formula & symmetry & case & theory & remark & result \\
\hline
Pm6BiO12 & R-3 & - & r2SCAN & 4f levels left out & calculated band gap E$_g$ of the nonmetallic spin channel 2.68 eV \\
Ag$_4$IrCu & #97 & - & PET-OMat-S (machine-learned potential) & without LO-TO splitting & highest phonon wavenumber at q = 0 (without LO–TO splitting) 268 cm^-1 \\
Ca$_2$LaRhPt$_2$Pb$_3$ & #38 & - & r2SCAN & - & ΔE$_f$ -0.82 eV/atom \\
CoP$_3$ & #204 & (211) surface plane, P termination above 2 Co & r2SCAN & - & E$_{vac}$ − E$_F$ 4.67 eV \\